Computed values

Dy₂Al₃Si₂ in C2/m, (001) surface plane, Si-terminated, with Dy beneath; r²SCAN; mean of the two principal surface stresses (tension positive) 2.3 N/m
Ti₄AgC₃ in P6₃/mmc; r²SCAN; density ρ 5.71 g/cm3; E_hull (compound itself excluded from the hull) 47 meV per atom; cohesion energy 6.34 eV atom⁻¹; density of states at the Fermi level 0.44 per eV per atom